We ran the study of doping limits (r2SCAN+rVV10, against HSE06's band edges) on rhombohedral WP8O14 (space group No. 166) and found that its p-type doping limit above the VBM is -0.06 eV. We ran the study of doping limits (r2SCAN, against HSE06's band edges) on rhombohedral ordered Ba0.75Ca0.25O (space group No. 166) and found that its p-type doping limit above the VBM is 0.47 eV and its E_CBM − E_pin for n-type doping is -0.54 eV.